* amorphous Cu25Nb18.8Ni18.8Ti18.8Zr18.8: r²SCAN (remark: a learned potential made the glass) harmonic heat capacity (100 K) 0.228 J/(g K), harmonic heat capacity (150 K) 0.286 J/(g K), harmonic heat capacity (200 K) 0.313 J/(g K), harmonic heat capacity (250 K) 0.326 J/(g K), harmonic heat capacity (300 K) 0.335 J/(g K), harmonic heat capacity (400 K) 0.343 J/(g K)
* amorphous Zr₀.₅₁Si₀.₂₈Ti₀.₁₆P₀.₀₅: r²SCAN (remark: a learned potential made the glass) harmonic heat capacity (500 K) 0.379 J/(g K), harmonic heat capacity (600 K) 0.383 J/(g K)
* amorphous silicon oxynitride (SiO₁.₅₃N₀.₃₁₃): r2SCAN+rVV10 (remark: a learned potential made the glass; the cells have voids) harmonic heat capacity (100 K) 0.236 J/(g K), harmonic heat capacity (150 K) 0.387 J/(g K), harmonic heat capacity (200 K) 0.517 J/(g K), harmonic heat capacity (250 K) 0.629 J/(g K), harmonic heat capacity (300 K) 0.723 J/(g K), harmonic heat capacity (400 K) 0.868 J/(g K)
* amorphous Fe₀.₆₉Ni₀.₁₆B₀.₁₅: r²SCAN (remark: a learned potential made the glass) harmonic heat capacity (100 K) 0.237 J/(g K), harmonic heat capacity (150 K) 0.332 J/(g K), harmonic heat capacity (200 K) 0.387 J/(g K), harmonic heat capacity (250 K) 0.420 J/(g K), harmonic heat capacity (300 K) 0.441 J/(g K), harmonic heat capacity (400 K) 0.465 J/(g K)
* amorphous silicon zirconium oxynitride (Si₀.₈₈Zr₀.₁₂O₀.₃₁₇N₁.₁₂₂): r2SCAN+rVV10 (remark: a learned potential made the glass) harmonic heat capacity (100 K) 0.169 J/(g K), harmonic heat capacity (150 K) 0.303 J/(g K), harmonic heat capacity (200 K) 0.426 J/(g K), harmonic heat capacity (250 K) 0.533 J/(g K), harmonic heat capacity (300 K) 0.623 J/(g K), harmonic heat capacity (400 K) 0.756 J/(g K)
* amorphous Co₀.₆₁B₀.₃₄W₀.₀₅: r²SCAN (remark: a learned potential made the glass) harmonic heat capacity (100 K) 0.191 J/(g K), harmonic heat capacity (150 K) 0.282 J/(g K), harmonic heat capacity (200 K) 0.344 J/(g K), harmonic heat capacity (250 K) 0.386 J/(g K), harmonic heat capacity (300 K) 0.416 J/(g K), harmonic heat capacity (400 K) 0.451 J/(g K)
* amorphous HfSiZrOx (Hf:Si:Zr = 64:22:14): r2SCAN+rVV10 (remark: a learned potential made the glass) harmonic heat capacity (500 K) 0.394 J/(g K), harmonic heat capacity (600 K) 0.409 J/(g K)
* amorphous arsenic-selenium (50 at.% As and 50 at.% Se): r2SCAN+rVV10 (remark: a learned potential made the glass) harmonic heat capacity (500 K) 0.318 J/(g K), harmonic heat capacity (600 K) 0.320 J/(g K)
* amorphous GeZrHfOx (Ge:Zr:Hf = 40:40:20): r2SCAN+rVV10 (remark: a learned potential made the glass) harmonic heat capacity (100 K) 0.168 J/(g K), harmonic heat capacity (150 K) 0.255 J/(g K), harmonic heat capacity (200 K) 0.323 J/(g K), harmonic heat capacity (250 K) 0.374 J/(g K), harmonic heat capacity (300 K) 0.413 J/(g K), harmonic heat capacity (400 K) 0.464 J/(g K)
* amorphous Co₀.₈₂P₀.₁₈: r²SCAN (remark: a learned potential made the glass) harmonic heat capacity (500 K) 0.446 J/(g K), harmonic heat capacity (600 K) 0.451 J/(g K)
* amorphous Se₀.₅₃Sb₀.₂Te₀.₁₇As₀.₁: r2SCAN+rVV10 (remark: a learned potential made the glass) harmonic heat capacity (500 K) 0.258 J/(g K), harmonic heat capacity (600 K) 0.259 J/(g K)
* amorphous Te₀.₇₆Sb₀.₁₃S₀.₀₆Ge₀.₀₅: r2SCAN+rVV10 (remark: a learned potential made the glass) harmonic heat capacity (500 K) 0.209 J/(g K), harmonic heat capacity (600 K) 0.209 J/(g K)
* amorphous silicon boron oxynitride (Si₀.₇₇B₀.₂₃O₀.₃₁₃N₁.₀₄₈): r2SCAN+rVV10 (remark: a learned potential made the glass) harmonic heat capacity (500 K) 1.01 J/(g K), harmonic heat capacity (600 K) 1.09 J/(g K)
* amorphous Sn₀.₅₇In₀.₂Si₀.₁₄Zn₀.₀₉Ox: r2SCAN+rVV10 (remark: a learned potential made the glass) harmonic heat capacity (100 K) 0.170 J/(g K), harmonic heat capacity (150 K) 0.251 J/(g K), harmonic heat capacity (200 K) 0.315 J/(g K), harmonic heat capacity (250 K) 0.364 J/(g K), harmonic heat capacity (300 K) 0.400 J/(g K), harmonic heat capacity (400 K) 0.448 J/(g K)
* amorphous SiB₂N₃H₄ (1.727 g/cm3): r2SCAN+rVV10 (remark: a learned potential made the glass) harmonic heat capacity (100 K) 0.311 J/(g K), harmonic heat capacity (150 K) 0.498 J/(g K), harmonic heat capacity (200 K) 0.685 J/(g K), harmonic heat capacity (250 K) 0.868 J/(g K), harmonic heat capacity (300 K) 1.04 J/(g K), harmonic heat capacity (400 K) 1.34 J/(g K)
* amorphous Zn₀.₇₅Si₀.₂₅Ox: r2SCAN+rVV10 (remark: a learned potential made the glass) harmonic heat capacity (100 K) 0.250 J/(g K), harmonic heat capacity (150 K) 0.354 J/(g K), harmonic heat capacity (200 K) 0.434 J/(g K), harmonic heat capacity (250 K) 0.495 J/(g K), harmonic heat capacity (300 K) 0.542 J/(g K), harmonic heat capacity (400 K) 0.605 J/(g K)
* amorphous Zn₀.₇₁Ge₀.₁₅W₀.₁₄Ox: r2SCAN+rVV10 (remark: a learned potential made the glass) harmonic heat capacity (500 K) 0.511 J/(g K), harmonic heat capacity (600 K) 0.527 J/(g K)
* amorphous Ti₀.₈₉Ta₀.₁₁Ox: r2SCAN+rVV10 (remark: a learned potential made the glass) harmonic heat capacity (100 K) 0.209 J/(g K), harmonic heat capacity (150 K) 0.339 J/(g K), harmonic heat capacity (200 K) 0.443 J/(g K), harmonic heat capacity (250 K) 0.522 J/(g K), harmonic heat capacity (300 K) 0.580 J/(g K), harmonic heat capacity (400 K) 0.656 J/(g K)
* amorphous Ge₀.₄Se₀.₃₅Ga₀.₂₅: r2SCAN+rVV10 (remark: a learned potential made the glass) harmonic heat capacity (500 K) 0.329 J/(g K), harmonic heat capacity (600 K) 0.332 J/(g K)
* amorphous Ge₀.₆₃Nb₀.₂₉Ti₀.₀₈Ox: r2SCAN+rVV10 (remark: a learned potential made the glass; the cells have voids) harmonic heat capacity (500 K) 0.610 J/(g K), harmonic heat capacity (600 K) 0.635 J/(g K)
* amorphous Si₀.₆₃Li₀.₂₅Na₀.₁₂Ox: r2SCAN+rVV10 (remark: a learned potential made the glass) harmonic heat capacity (100 K) 0.318 J/(g K), harmonic heat capacity (150 K) 0.495 J/(g K), harmonic heat capacity (200 K) 0.640 J/(g K), harmonic heat capacity (250 K) 0.757 J/(g K), harmonic heat capacity (300 K) 0.853 J/(g K), harmonic heat capacity (400 K) 0.995 J/(g K)
* amorphous Ge₀.₅Pb₀.₃₆Al₀.₁₄Ox: r2SCAN+rVV10 (remark: a learned potential made the glass) harmonic heat capacity (500 K) 0.403 J/(g K), harmonic heat capacity (600 K) 0.418 J/(g K)
* amorphous Se₀.₅₆Ge₀.₂₆Te₀.₁₈: r2SCAN+rVV10 (remark: a learned potential made the glass) harmonic heat capacity (500 K) 0.284 J/(g K), harmonic heat capacity (600 K) 0.286 J/(g K)
* amorphous silicon zirconium oxynitride (Si₀.₉Zr₀.₁O₀.₉₅₉N₀.₆₉₄): r2SCAN+rVV10 (remark: a learned potential made the glass) harmonic heat capacity (500 K) 0.872 J/(g K), harmonic heat capacity (600 K) 0.931 J/(g K)
* amorphous Fe₀.₆₉B₀.₂₆Ta₀.₀₅: r²SCAN (remark: a learned potential made the glass) harmonic heat capacity (500 K) 0.460 J/(g K), harmonic heat capacity (600 K) 0.469 J/(g K)
* amorphous Sb19As9Se72: r2SCAN+rVV10 (remark: a learned potential made the glass) harmonic heat capacity (100 K) 0.214 J/(g K), harmonic heat capacity (150 K) 0.248 J/(g K), harmonic heat capacity (200 K) 0.263 J/(g K), harmonic heat capacity (250 K) 0.271 J/(g K), harmonic heat capacity (300 K) 0.276 J/(g K), harmonic heat capacity (400 K) 0.281 J/(g K)
* amorphous Zr63Si23Ba14 oxide: r2SCAN+rVV10 (remark: a learned potential made the glass) harmonic heat capacity (500 K) 0.551 J/(g K), harmonic heat capacity (600 K) 0.572 J/(g K)
* amorphous Sb15Ge9Te56S20: r2SCAN+rVV10 (remark: a learned potential made the glass) harmonic heat capacity (500 K) 0.239 J/(g K), harmonic heat capacity (600 K) 0.240 J/(g K)
* a-Te52Se43Ge5: r2SCAN+rVV10 (remark: a learned potential made the glass) harmonic heat capacity (100 K) 0.190 J/(g K), harmonic heat capacity (150 K) 0.213 J/(g K), harmonic heat capacity (200 K) 0.224 J/(g K), harmonic heat capacity (250 K) 0.229 J/(g K), harmonic heat capacity (300 K) 0.232 J/(g K), harmonic heat capacity (400 K) 0.235 J/(g K)
* amorphous BCH (atomic ratio B:C:H = 37:31:32, 2.208 g/cm3): r2SCAN+rVV10 (remark: a learned potential made the glass; the glass is under strong stress) harmonic heat capacity (100 K) 0.173 J/(g K), harmonic heat capacity (150 K) 0.377 J/(g K), harmonic heat capacity (200 K) 0.606 J/(g K), harmonic heat capacity (250 K) 0.842 J/(g K), harmonic heat capacity (300 K) 1.07 J/(g K), harmonic heat capacity (400 K) 1.47 J/(g K)
* amorphous Si₀.₇₉Ti₀.₁₆Mg₀.₀₅Ox: r2SCAN+rVV10 (remark: a learned potential made the glass) harmonic heat capacity (500 K) 0.941 J/(g K), harmonic heat capacity (600 K) 1.00 J/(g K)
* amorphous Si55La26Zr19 oxynitride with 35% N: r2SCAN+rVV10 (remark: a learned potential made the glass) harmonic heat capacity (100 K) 0.183 J/(g K), harmonic heat capacity (150 K) 0.277 J/(g K), harmonic heat capacity (200 K) 0.353 J/(g K), harmonic heat capacity (250 K) 0.414 J/(g K), harmonic heat capacity (300 K) 0.463 J/(g K), harmonic heat capacity (400 K) 0.534 J/(g K)